DFT results

[PBEsol] NbCoNiSi2 [F222]: unit cell volume = 251.2 Å³, number of atoms in the cell = 20